Q: What does PBEsol give for K2Cu2STe in Amm2?
A: The unit-cell volume is 366.6 Å³ and the number of atoms in the cell is 12.

Task: estimate the PBEsol+D3(BJ) result for Rb2NaAuO in P4/mmm.
Answer: unit-cell volume 130.5 Å³, number of atoms in the cell 5 and volume per atom 26.09 Å³

Task: estimate the r²SCAN result for intermetallic ReRu2GaSn4 in P-4n2.
Answer: unit-cell volume 583.7 Å³ and number of formula units Z 4

Task: estimate the PBEsol result for Zn4SeS3 in P-43m.
Answer: unit-cell volume 160.0 Å³, number of atoms in the cell 8 and volume per atom 20.00 Å³

Q: What does r²SCAN give for Tl2C2O4 (thallium(I) oxalate) in P21/c?
A: The unit-cell volume (16 atoms) is 257.8 Å³.

Q: What does rev-vdW-DF2 give for In3Nb2MoS6 (indium niobium molybdenum sulfide) in P-62m?
A: The unit-cell volume (12 atoms) is 247.9 Å³.

Q: What does r²SCAN+SOC give for EuGe2-type barium disilicide?
A: The unit-cell volume (Z = 1) is 76.65 Å³.

Task: estimate the HSE06 result for BaCd2O3 in Immm.
Answer: unit-cell volume 192.2 Å³ and number of formula units Z 2